We ran r2SCAN+rVV10 on PdSbO₄ [I4₁md] and found that its net moment is 1.00 μB/formula unit.

We ran r2SCAN meta-GGA on Nb₂RuSi [Cmmm] and found that its magnetic moment per formula unit is 0.00 μB.

We ran r2SCAN meta-GGA on BaRe₂C₂ [I4/mmm] and found that its net magnetic moment is 0.00 μB per formula unit.

When AgSn₂As₃ [Cc] is calculated with r2SCAN+rVV10, the net moment m per formula unit is 0.00 Bohr magnetons.

We ran r2SCAN meta-GGA on Ba3Sn2O7 [I4/mmm] and found that its magnetic moment per formula unit is 0.00 μB.

When Ca₈Gd₁₅AuO₃₂ [R-3m] is calculated with HSE06 hybrid DFT (remark: the magnetic order is undecided), the magnetic moment is 19.00 μB per formula unit.

When TiVO₄ [P2₁/c] is calculated with r2SCAN+U, the total spin moment per formula unit is 1.00 μB.

We ran r2SCAN meta-GGA on Ca₅GdF₁₂ [R32] (remark: the magnetic order is undecided) and found that its net magnetic moment is 6.59 μB per formula unit.

When LiYF4 [I41/a] is calculated with HSE06 hybrid DFT, the magnetic moment is 0.00 μB per formula unit.

When MgAuIn [F-43m] is calculated with r2SCAN meta-GGA, the net magnetic moment is 0.00 μB/formula unit.

We ran r2SCAN meta-GGA on GdAgF₄ [I4₁/amd] (remark: the magnetic order is undecided) and found that its magnetic moment per formula unit is 7.00 μB.

We ran r2SCAN+rVV10 on Ti₁₄V₈SiCH₃Se₄₂ [R3] (remark: the magnetic order is undecided) and found that its magnetic moment per formula unit is 6.69 μB.